With r²SCAN with HSE06 band edges, we obtain for the C49-TiSi2/Si(111) contact, with H segregated at the interface (remark: this method failed its lab check) an E_c − E_F at the interface of 0.48 eV and an E_F − E_v at the interface of 0.64 eV. Calculations on monolayer SnS on Pd(110) with r²SCAN+rVV10 with HSE06 band edges (remark: the sheet didn't stay whole; this method failed a lab check: a barrier's change between two contacts, against spectra) yield an E_c − E_F at the interface of 0.909 eV and an E_F − E_v at the interface of 1.229 eV. Calculations on the Ta2Ni/GaAs(110) contact with r²SCAN with HSE06 band edges (remark: this method failed its lab check) yield an E_c − E_F at the interface of 0.56 eV and an E_F − E_v at the interface of 0.66 eV. Calculations on the tetragonal In(110)/orthorhombic Ag3PS4(110) interface with r²SCAN+rVV10 with HSE06 band edges (remark: this method failed a lab check: a barrier's change between two metals on one substrate) yield an E_c − E_F at the interface of 1.10 eV and an E_F − E_v at the interface of 1.20 eV. Calculations on I4/mcm Ta2Ni(101) on P-3m1 SrMg2N2(0001) with r²SCAN+rVV10 with HSE06 band edges (remark: this method failed a lab check: a barrier's change between two metals on one substrate) yield an E_c − E_F at the interface of 0.83 eV and an E_F − E_v at the interface of 2.12 eV. Calculations on Pm-3m SrTl(110) on Pm-3m Ca3BiN(110) with r²SCAN+rVV10 with HSE06 band edges (remark: this method failed a lab check: a barrier's change between two metals on one substrate) yield an E_c − E_F at the interface of 0.68 eV. Calculations on the TaSi2/InGaAs2(001) contact with r²SCAN with HSE06 band edges (remark: this method failed a lab check: a barrier's change between two contacts on one III–V crystal; this method failed a lab check: a barrier's change between two nitrides or other such compounds on Si or Ge) yield an E_c − E_F at the interface of -0.105 eV and an E_F − E_v at the interface of 0.624 eV. With r²SCAN+rVV10 with HSE06 band edges, we obtain for Fm-3m Al(100) on Pm-3m Mg3NF3(100) (remark: this method failed a lab check: a barrier's change between two metals on one substrate) an E_c − E_F at the interface of 1.92 eV and an E_F − E_v at the interface of 3.56 eV. Calculations on P63/mmc Cd(0001) on P42/nmc ZrO2(001) with r²SCAN+rVV10 with HSE06 band edges (remark: this method failed a lab check: a barrier's change between two metals on one substrate) yield an E_c − E_F at the interface of 0.73 eV and an E_F − E_v at the interface of 4.97 eV. With r²SCAN+rVV10 with HSE06 band edges, we obtain for the monolayer MoTe2/Mo(111) interface (remark: this method failed a lab check: a barrier's change between two contacts, against spectra) an E_c − E_F at the interface of 0.605 eV and an E_F − E_v at the interface of 0.771 eV. Calculations on Fm-3m ScSb(100) on C2/c Y2GeO5(10-1) with r²SCAN+rVV10 with HSE06 band edges (remark: this method failed a lab check: a barrier's change between two metals on one substrate) yield an E_c − E_F at the interface of 1.43 eV and an E_F − E_v at the interface of 4.43 eV. With r²SCAN with HSE06 band edges, we obtain for the Ta5Si3/Si(111) contact, with In segregated at the interface (remark: this method failed its lab check) an E_c − E_F at the interface of 0.55 eV and an E_F − E_v at the interface of 0.57 eV. With r²SCAN with HSE06 band edges, we obtain for the Rh2Si/InAlP2(110) contact (remark: this method failed a lab check: a barrier's change between two contacts on one III–V crystal; this method failed a lab check: a barrier's change between two nitrides or other such compounds on Si or Ge) an E_c − E_F at the interface of 0.90 eV and an E_F − E_v at the interface of 1.34 eV. With r²SCAN with HSE06 band edges, we obtain for the W/SiGe(001) contact an E_c − E_F at the interface of 0.69 eV and an E_F − E_v at the interface of 0.34 eV. With r²SCAN with HSE06 band edges, we obtain for the Zr5Si3/InAs(001) contact (remark: this method failed a lab check: a barrier's change between two contacts on one III–V crystal; this method failed a lab check: a barrier's change between two nitrides or other such compounds on Si or Ge) an E_c − E_F at the interface of -0.24 eV and an E_F − E_v at the interface of 0.49 eV. Calculations on the cubic InTe(110)/rhombohedral GeTe(11-20) interface with r²SCAN+rVV10 with HSE06 band edges (remark: this method failed a lab check: a barrier's change between two metals on one substrate) yield an E_c − E_F at the interface of 0.48 eV. With r²SCAN+rVV10 with HSE06 band edges, we obtain for the trigonal Ti6O(0001)/cubic AlSb(111)B interface (remark: this method failed a lab check: a barrier's change between two metals on one substrate) an E_c − E_F at the interface of 1.29 eV and an E_F − E_v at the interface of 0.263 eV. Calculations on the cubic HfC(100)/orthorhombic SnS(100) interface with r²SCAN+rVV10 with HSE06 band edges (remark: this method failed a lab check: a barrier's change between two metals on one substrate) yield an E_c − E_F at the interface of 0.681 eV and an E_F − E_v at the interface of 0.548 eV. Calculations on the cubic Pb(100)/tetragonal ZnF2(100) interface with r²SCAN+rVV10 with HSE06 band edges (remark: this method failed a lab check: a barrier's change between two metals on one substrate) yield an E_c − E_F at the interface of 0.438 eV and an E_F − E_v at the interface of 5.72 eV. Calculations on P63/mmc TiSe(10-10) on I4/mmm Ba4Sb2O(001) with r²SCAN+rVV10 with HSE06 band edges (remark: this method failed a lab check: a barrier's change between two metals on one substrate) yield an E_c − E_F at the interface of 0.523 eV and an E_F − E_v at the interface of 0.433 eV. With r²SCAN+rVV10 with HSE06 band edges, we obtain for the cubic Au(110)/orthorhombic Rh2O3(001) interface (remark: this method failed a lab check: a barrier's change between two metals on one substrate) an E_c − E_F at the interface of 0.993 eV and an E_F − E_v at the interface of 1.57 eV. Calculations on Fm-3m NbN(100) on P21/c LaTaO4(001) with r²SCAN+rVV10 with HSE06 band edges (remark: this method failed a lab check: a barrier's change between two metals on one substrate) yield an E_c − E_F at the interface of 1.14 eV and an E_F − E_v at the interface of 3.86 eV. With r²SCAN+rVV10 with HSE06 band edges, we obtain for zircon-type ZrSiO4(100) covered by Ti(0001) an E_c − E_F at the interface of 1.76 eV. With r²SCAN+rVV10 with HSE06 band edges, we obtain for the monolayer antimonene/RhTe2 interface (remark: this method failed a lab check: a barrier's change between two contacts, against spectra) an E_c − E_F at the interface of 0.897 eV and an E_F − E_v at the interface of 0.572 eV. With r²SCAN+rVV10 with HSE06 band edges, we obtain for the cubic Pb(110)/orthorhombic AgCd2GaS4(100) interface (remark: this method failed a lab check: a barrier's change between two metals on one substrate) an E_c − E_F at the interface of 0.650 eV and an E_F − E_v at the interface of 1.58 eV. With r²SCAN+rVV10 with HSE06 band edges, we obtain for the hexagonal Ta2GaC(0001)/cubic BaTe(100) interface (remark: this method failed a lab check: a barrier's change between two metals on one substrate) an E_c − E_F at the interface of 0.0291 eV and an E_F − E_v at the interface of 2.01 eV. With r²SCAN+rVV10 with HSE06 band edges, we obtain for the monolayer MoTe2/Mg(0001) interface (remark: this method failed a lab check: a barrier's change between two contacts, against spectra) an E_c − E_F at the interface of 0.474 eV and an E_F − E_v at the interface of 0.902 eV. Calculations on the cubic Pt(111)/monoclinic HgCdO2(11-1) interface with r²SCAN+rVV10 with HSE06 band edges (remark: this method failed a lab check: a barrier's change between two metals on one substrate) yield an E_c − E_F at the interface of 0.335 eV and an E_F − E_v at the interface of 1.52 eV. With r²SCAN+rVV10 with HSE06 band edges, we obtain for the trigonal Ta2C(10-10)/monoclinic BaO2H2(001) interface (remark: this method failed a lab check: a barrier's change between two metals on one substrate) an E_c − E_F at the interface of 1.23 eV and an E_F − E_v at the interface of 5.25 eV. Calculations on P4/mmm Sr2Nb5O9(001) on Fm-3m MgO(100) with r²SCAN+rVV10 with HSE06 band edges (remark: this method failed a lab check: a barrier's change between two metals on one substrate) yield an E_c − E_F at the interface of 3.26 eV and an E_F − E_v at the interface of 3.43 eV. Calculations on CaAl2 on Si(001) with r²SCAN with HSE06 band edges (remark: this method failed its lab check) yield an E_c − E_F at the interface of 0.22 eV and an E_F − E_v at the interface of 0.90 eV. Calculations on the Hf2Pd/GaN(10-10) contact with r²SCAN with HSE06 band edges (remark: this method failed its lab check) yield an E_c − E_F at the interface of 0.70 eV and an E_F − E_v at the interface of 2.46 eV.